{"compound": "NaScNb(PO₄)₃", "space_group": "No. 161", "method": "DFT (r2SCAN)", "absolute value of eQV_zz/h at the scandium nucleus [MHz]": 3.08, "highest Sc NQR frequency [MHz]": 0.660, "Vzz at the Nb nucleus [×10²¹ V/m²]": -1.97, "asymmetry parameter of the electric field gradient at Nb": 0.00, "absolute value of eQV_zz/h at the niobium nucleus [MHz]": 15.3, "highest Nb NQR frequency [MHz]": 2.55}
{"compound": "Co₂MgSi", "space_group": "No. 225", "method": "DFT (r2SCAN)", "average DOS within approximately ±0.2 eV of the Fermi level [states/eV per atom]": 0.432, "mean Fermi speed [10⁵ m/s]": 2.837, "G_VRH [GPa]": 110.3, "polycrystalline Young's modulus (Hill) [GPa]": 276.8, "elastic modulus C11 [GPa]": 312.1, "elastic modulus C12 [GPa]": 125.2}
{"compound": "CuFeIrO₆", "space_group": "No. 163", "method": "r²SCAN+U", "net spin moment [μB per atom]": 0.64}
{"compound": "Sc₃Rh₇As₄", "space_group": "No. 12", "method": "DFT (r2SCAN)", "Sc 3d PDOS per atom integrated over occupied states": 1.8, "band center ε_3d − EF of occupied Sc states [eV]": -2.54, "Rh 4d PDOS per atom integrated over occupied states": 8.3, "band center ε_4d − EF of occupied Rh states [eV]": -2.97, "As 4s PDOS per atom integrated over occupied states": 1.5, "band center ε_4s − EF of occupied As states [eV]": -12.65}